{"compound": "Pd7Fe", "space_group": "Fm-3m", "method": "optB86b-vdW+SOC", "DOS near E_F (about ±0.2 eV) [states/eV per atom]": 1.403, "largest atomic spin magnetic moment [μ_B]": 3.303, "largest magnitude of the atomic orbital moment μ_L [μ_B]": 0.082}
{"compound": "AlC2", "space_group": "P6/mmm", "system": "on the lattice of AlB2", "method": "SOGGA", "DOS near E_F (about ±0.2 eV) [states/eV per atom]": 0.421, "average electron speed at the Fermi level [10⁵ m/s]": 8.659}